DFT results

AlMo2Ti (Fm-3m) / PBE / cell volume: 250.4 Å³ / number of atoms in the cell: 16
Sn5SSe2Te2 (R3m) / r2SCAN / cell volume (hexagonal axes): 874.5 Å³ / number of atoms in the cell: 30
InCsS2 (I4/mcm) / r²SCAN+rVV10 / cell volume (16 atoms): 473.8 Å³
Tl8TeS3Se4 (P3m1) / MACE-MPA-0+D3(BJ) (machine-learned potential) / cell volume (16 atoms): 495.2 Å³